Calculated properties

We ran the study of adsorption in HSE06 (starting from r²SCAN's structures) on the (001) facet of Cu3 Lu1 O6 (space group C2/m, monoclinic) (slab: large) and found that its adsorption energy of OH by HSE06 is 1.54 eV.